Calculated properties

crystal	symmetry	method	result
orthorhombic Th3ON3Br	Cmcm	r2SCAN+rVV10	unit-cell volume (Z = 4) 647.4 Å³
Cd6S4TeSe	R3	Stillinger-Weber (force field)	cell volume (hexagonal axes) 961.0 Å³; number of formula units Z 3
rhombohedral Ge23MoN32	R-3m	r2SCANh	unit-cell volume (hexagonal axes, Z = 3) 1662 Å³
tetragonal Pb2HfNbO6	P4/mmm	SevenNet-0 (machine-learned potential)	unit cell volume (Z = 1) 141.5 Å³
NbWTi2O8	Cm	r2SCAN meta-GGA	conventional cell volume (Z = 2) 298.0 Å³
tetragonal Sn4GeSe5	I4	r2SCAN meta-GGA	unit cell volume (20 atoms) 535.2 Å³; volume per atom 26.76 Å³
monoclinic Cu2ZnSiSSe3	Cm	r2SCAN+D3(BJ)	volume of the unit cell (Z = 2) 318.6 Å³
tetragonal CaTiO3 perovskite	-	r2SCAN meta-GGA	conventional cell volume (Z = 4) 225.0 Å³
tetragonal Be4P2S	P4_2/nmc	r2SCAN+rVV10	unit-cell volume 188.9 Å³; number of formula units Z 2
tetragonal Rb2PdH2	I4/mmm	r2SCAN meta-GGA	cell volume V 236.6 Å³; number of formula units Z 2; volume per atom 23.66 Å³
Lu6Hf2V5Re3B32	Pm	HSE06 hybrid DFT	unit cell volume (48 atoms) 463.2 Å³
orthorhombic CoNi3Si8	Pmmm	PET-OMAD-S (machine-learned potential)	cell volume V 154.0 Å³; number of atoms in the cell 12
monoclinic MgVF6	C2/m	MACE-MPA-0+D3(BJ) (machine-learned potential)	unit cell volume (Z = 6) 692.4 Å³; volume per atom 14.43 Å³
Sr2Pd6SnP	R-3m	r2SCAN meta-GGA	volume of the unit cell (hexagonal axes) 644.4 Å³; number of atoms in the cell 30
orthorhombic Sc4AlInN6	Cmmm	r2SCAN meta-GGA	conventional cell volume 267.9 Å³; number of atoms in the cell 24; volume per atom 11.16 Å³
rhombohedral La2Co2Ge	R-3m	r2SCAN+rVV10	cell volume V (hexagonal axes, 15 atoms) 357.3 Å³; volume per atom 23.82 Å³
tetragonal Rb2ZnSnTe4	I-42m	mBEEF	unit cell volume 602.5 Å³; number of formula units Z 2
cubic TiHfCr4	F-43m	DFT-LDA	unit-cell volume 318.5 Å³; number of atoms in the cell 24; volume per atom 13.27 Å³
monoclinic K2HgPbO4	P2/m	HSE06 hybrid DFT	cell volume V (Z = 1) 126.8 Å³
rhombohedral Pb4ZnSe2Te3	R3m	r2SCAN meta-GGA	cell volume V (hexagonal axes) 940.8 Å³; number of atoms in the cell 30; volume per atom 31.36 Å³
orthorhombic LiCeBiS4	Imma	r2SCAN+rVV10	volume of the conventional unit cell (28 atoms) 723.5 Å³
Sb6Se2Te7	C2/m	rev-vdW-DF2	volume of the unit cell (30 atoms) 947.3 Å³; volume per atom 31.58 Å³
hexagonal LaPdSi	P-6m2	r2SCAN meta-GGA	unit cell volume (Z = 1) 67.67 Å³
orthorhombic PtPdSi2	Pmc2_1	DFT (PBE)	unit cell volume (Z = 2) 121.7 Å³; volume per atom 15.22 Å³